DFT results

compound, space group, functional, metalens zone efficiency at 633 nm [%]
B6Sb, "R-3m, no. 166", "Meep, on r2SCAN+rVV10 with the gap of HSE06", 80